Calculated properties

Mn4Ni15In [P4/mmm] by DFT (r2SCAN) -> magnetization M 1.16 μB/atom
AlIrLa [Pnma], neutral antisite aluminum on the lanthanum sublattice, 24 atoms per supercell by rMS-RPBEl -> density of electronic states g(E) within roughly 0.4 eV on either side of the Fermi level 0.564 states/eV per atom
Ni9CoSb2 [P4/mmm] by DFT (r2SCAN) -> free-carrier plasma frequency 2.27 eV, RMS Fermi velocity 1.57 ×10⁵ m/s, ρ0λ product 21.1 ×10⁻¹⁶ Ω m², lowest plasma frequency ωp 2.01 eV, largest principal plasma frequency 2.39 eV, figure of merit ρλ along the optimal transport axis 19.6 ×10⁻¹⁶ Ω m²
Cd2Mg2TeSe3 [C2], at a temperature of 300 K by r²SCAN+rVV10 -> third-order force as a percentage of the second-order force for classical thermal displacements 23, percentage share of four-phonon interactions in the scattering of heat-conducting phonons 18, 100 × κC/(κP + κC) 2
AuAgK2F6 [I4/mmm] by DFT (r2SCAN) -> DOS effective mass md* of the conduction band 3.6 mₑ, effective DOS Nc (T = 300 K) 1.7e+20 cm^-3, ΔE to next CB 3.08 eV, mh* 1.1 mₑ, m*_DOS,h 3.3 mₑ, Nv at 300 K 1.5e+20 cm^-3
Cu8Ba8O19 [P1] by DFT (r2SCAN) -> magnetisation μ0M 0.045 T, Fermi-level spin polarization 71 %
PtCdF6 [R-3], conduction electrons by HSE06 with spin–orbit coupling -> absolute Seebeck coefficient S(T = 300 K) at doping level N = 1e+18 cm⁻³ -692 uV/K, absolute Seebeck coefficient S(T = 300 K) at doping level N = 1e+19 cm⁻³ -494 uV/K, absolute Seebeck coefficient S(T = 300 K) at doping level N = 1e+20 cm⁻³ -298 uV/K, absolute Seebeck coefficient S(T = 300 K) at doping level N = 1e+21 cm⁻³ -121 uV/K
Al3AuV12 [Pmmm] by DFT (r2SCAN) -> per-atom electron population of the occupied V(3d) states 4.0, mean energy of the filled vanadium 3d states measured from the Fermi level -1.45 eV, per-atom electron population of the occupied Au(5d) states 9.4, mean energy of the filled gold 5d states measured from the Fermi level -6.08 eV, per-atom electron population of the occupied Al(3p) states 2.6, mean energy of the filled aluminum 3p states measured from the Fermi level -2.67 eV